Mo1 O8 Ta3 [Cm]; r²SCAN; unit-cell volume 316.2 Å³; number of atoms in the cell 24
ScPt2In [Fm-3m]; r²SCAN; unit-cell volume (16 atoms) 281.8 Å³; volume per atom 17.61 Å³